DFT results

(10-14)-oriented Sc2GeTe surface (R-3m, No. 166)
functional: r²SCAN
γ_surf: 0.66 J m⁻²

NiAs-type IrSn (P63/mmc)
functional: r²SCAN
L* value: 79
a* value: 2
CIELAB yellow-blue coordinate b*: 4
C*: 5

PdZnBi2O6 (R3, No. 146)
functional: r²SCAN
number of 6s electrons per bismuth atom in filled states: 1.8
occupied Bi 6s band centre relative to the VBM: -8.68 eV
number of 6p electrons per bismuth atom in filled states: 1.3
occupied Bi 6p band centre relative to the VBM: -3.80 eV
number of 3d electrons per zinc atom in filled states: 9.9
occupied Zn 3d band centre relative to the VBM: -5.26 eV

tetragonal spinel V2CoO4, double counting: fixed, kelvin: 600
functional: PBEsol+DMFT at 600 K with a fixed double counting, paramagnetic
max. long-lived local moment m_z (DMFT, PM phase): 2.80 μ_B
largest single-axis instantaneous local moment from dynamical mean-field theory: 2.81 μ_B